First-principles data

Compound	Method	Remark	Result
W (100) [Pm-3n]/MgF2 (110) [P42/mnm]	r²SCAN+rVV10	this method failed a lab check: work of separation	W_sep 0.71 J/m^2
Tb (10-11) [P63/mmc]/Ga (001) [Cmce], lattice match 3	r²SCAN+rVV10	-	W_sep 2.73 J/m^2; shortest interfacial contact distance 2.81 angstrom; contact potential -1.06 eV
SrSn2As2 (0001) [R-3m]/Ti3AlN (111) [Pm-3m]	r²SCAN+rVV10	-	W_sep 2.31 J/m^2; shortest interfacial contact distance 2.53 angstrom; contact potential -0.724 eV
Fm-3m Pt(110) on Pnma ZrGe(001)	r²SCAN+rVV10	-	W_sep 4.22 J/m^2; shortest interfacial contact distance 2.34 angstrom; contact potential 1.55 eV
Ag3PO4 (110) [P-43n]/NiFe2O4 (100) [Imma] [spinel (110)]	r²SCAN+rVV10	-	W_sep 1.30 J/m^2; shortest interfacial contact distance 2.11 angstrom; interface dipole Δ -1.10 eV
Nb3B4 (001) [Immm]/Sn (110) [I41/amd]	r²SCAN+rVV10	-	W_sep 3.15 J/m^2; shortest interfacial contact distance 2.76 angstrom; contact potential -0.50 eV
PbO (100) [Pbcm]/GeSe (100) [Pnma]	r²SCAN+rVV10	-	W_sep 0.348 J/m^2; shortest interfacial contact distance 3.47 angstrom; interface dipole Δ -0.286 eV
InN (11-20) [P63mc]/MgBe2N2 (10-11) [P-3m1]	r²SCAN+rVV10	-	W_sep 1.15 J/m^2; shortest interfacial contact distance 1.72 angstrom; interface dipole Δ 0.490 eV